Computed values

At the r2SCAN+rVV10 level, a-Ta16.8Si5.6Hf5.3Al3.4O68.9 (remark: a learned potential made the glass) shows a Cahill-Pohl minimum thermal conductivity at room temperature of 0.81 W/(m·K), a Cahill–Pohl κ_min in the high-temperature limit of 0.87 W/(m·K), a compressional wave velocity of 4.27 km s⁻¹ and a transverse acoustic velocity of 2.33 km s⁻¹.

According to r2SCAN+rVV10, a-Ti15.7Nb9.9Ta5.2O69.2 (remark: a learned potential made the glass) has a Cahill-Pohl minimum thermal conductivity at room temperature of 1.0 W/(m·K), a Cahill–Pohl κ_min in the high-temperature limit of 1.1 W/(m·K), a compressional wave velocity of 5.35 km s⁻¹ and a transverse acoustic velocity of 2.86 km s⁻¹.